VHfS$_4$ in I-4, No. 82, ferromagnetic (001) sheets with alternating magnetization by MS-B86bl (remark: doubtful: it includes the strain energy of another functional's geometry) -> total energy referenced to the ferromagnetically initialised calculation 28.29 meV per V atom